First-principles data

Formula  Space group  Theory  Remark  Result
Ba6 Pd1 Pt1  R-3  DFT (r2SCAN)  -  cell volume V (hexagonal axes, 24 atoms) 1214 Å³
2H-InAs  -  DFT (PBEsol)  -  cell volume V 112.5 Å³; number of formula units Z 2
Au3 Cu3 Mn1  P6_3/m  DFT (r2SCAN)  -  cell volume V 207.8 Å³; number of atoms in the cell 14
Al2 Ga5 In1 N8  P-42m  DFT (PBEsol)  -  cell volume V 185.6 Å³; number of formula units Z 1
Ag2 K1 P1 Se4  I-42m  WC  -  cell volume V (16 atoms) 407.3 Å³
Sc2AlGaO6  Cm  DFT (PBEsol)  -  cell volume V 218.0 Å³; number of formula units Z 2
Co1 H3 Zr1  Cmcm  DFT (PBE)  -  cell volume V 158.2 Å³; number of atoms in the cell 20; volume per atom 7.910 Å³
C1 Fe2 Mn1 Sc1  P4/mmm  DFT-LDA  doubtful  cell volume V (Z = 1) 53.12 Å³
Be2 Ca2 N4 Zr1  P-1  DFT (r2SCAN)  -  cell volume V (27 atoms) 312.9 Å³
As2 Mo1 P2 W1  Cm  DFT (PBEsol)  -  cell volume V 187.2 Å³; number of formula units Z 2; volume per atom 15.60 Å³
AuZn5Ga4  R-3m  DFT (PBEsol)  -  cell volume V (hexagonal axes) 475.2 Å³; number of atoms in the cell 30
CuNb8Mo3O30(O2)  P1  DFT (r2SCAN)  -  cell volume V 613.4 Å³; number of formula units Z 1
Mo1 Ta1 W1  P3m1  MACE-MPA-0 (machine-learned potential)  -  cell volume V (Z = 1) 49.70 Å³; volume per atom 16.57 Å³
Ag1 Al3 Cu1  P2/m  DFT (PBEsol)  -  cell volume V 161.5 Å³; number of atoms in the cell 10; volume per atom 16.15 Å³
As1 Br1 Sn1  P3m1  r²SCAN+rVV10  -  cell volume V (Z = 1) 85.33 Å³; volume per atom 28.44 Å³
Al2 Ga1 Sb3  Cc  PET-OMAD-S (machine-learned potential)  -  cell volume V (Z = 4) 694.2 Å³
Al3 C4 Hf2  P6_3/mmc  DFT (r2SCAN)  -  cell volume V 211.1 Å³; number of formula units Z 2
La1 Sb1 Zr1  P4/nmm  DFT (PBE)  -  cell volume V 169.9 Å³; number of atoms in the cell 6
H2 Rb1 Tl1  P4/mmm  DFT (r2SCAN)  -  cell volume V 82.56 Å³; number of formula units Z 1
Ge1 O4 Zn2  I-42m  rigid-ion Morse (force field)  doubtful: it relaxed to a cell whose proportions differ from the given one's by over 8%  cell volume V 182.9 Å³; number of atoms in the cell 14
Ag4 Al2 Mg3  C2/m  DFT (r2SCAN)  -  cell volume V (Z = 2) 322.0 Å³
As1 Au1 Ba1  P-6m2  DFT-LDA  -  cell volume V (3 atoms) 78.31 Å³; volume per atom 26.10 Å³
(H3O)8NiSn3Cl24·32H2O  P-1  r²SCAN+rVV10  -  cell volume V (156 atoms) 1702 Å³
C1 Mn4  Pm-3m  DFT (PBEsol)  doubtful  cell volume V 51.52 Å³; number of formula units Z 1; volume per atom 10.30 Å³